First-principles data

r2SCAN gives TaVO5 (space group P21/m) a unit-cell volume (Z = 2) of 180.6 Å³ and a volume per atom of 12.90 Å³.
HSE06 gives CsGeSbCl6 (space group P312) a unit-cell volume (9 atoms) of 326.9 Å³ and a volume per atom of 36.32 Å³.
PBEsol gives LiAuC2 (space group P-6m2) (remark: doubtful) a unit-cell volume of 63.25 Å³ and a number of atoms in the cell of 4.
PET-MAD-S 1.6+D3(BJ) (machine-learned potential) predicts that Ca3Zn3BiSb2H3 (space group R3) has a unit-cell volume (hexagonal axes, 36 atoms) of 699.0 Å³.